Task: estimate the HSE06 with independent particles result for K2CoPt2S4 (C2/m, No. 12).
Answer: HSE06 high-frequency dielectric constant in the independent-particle approximation 5.75 and HSE06 absorption coefficient at 248 nm 56.54 per μm